First-principles data

Q: What does PET-MAD-S 1.6 (machine-learned potential) give for PtRh₄Ti₅ in P4/mmm?
A: The cell volume V is 149.6 Å³ and the number of formula units Z is 1.

Task: estimate the PBEsol result for ordered Hg₀.₄Zn₀.₆Se₀.₈Te₀.₂ in R3m.
Answer: cell volume V (hexagonal axes) 780.1 Å³, number of atoms in the cell 30 and volume per atom 26.00 Å³

Task: estimate the r2SCAN result for AgLaSi in P6̄m2.
Answer: cell volume V 71.40 Å³ and number of formula units Z 1

Q: What does r2SCAN give for Mo₃Ta₅ in C2/m?
A: The cell volume V is 272.2 Å³ and the number of atoms in the cell is 16.

Task: estimate the PBEsol result for Hf₂Sb in I4/mmm.
Answer: cell volume V (12 atoms) 256.4 Å³

Task: estimate the PBE result for HoSbTe in Cmcm.
Answer: cell volume V (Z = 4) 404.2 Å³

Task: estimate the PBEsol result for D019 AlZr₃.
Answer: cell volume V (Z = 2) 163.2 Å³ and volume per atom 20.40 Å³

Task: estimate the r2SCAN result for N₄TaZr₃ in Pm3̄m.
Answer: cell volume V (8 atoms) 93.28 Å³